DFT results

[hybrid DFT (HSE06)] Al1 Cu2 in P-3m1, No. 164: conventional cell volume = 76.20 Å³, number of atoms in the cell = 6
[DFT (r2SCAN)] B2 C2 Mg1 N2 in P-3m1, No. 164: conventional cell volume = 46.76 Å³, number of atoms in the cell = 7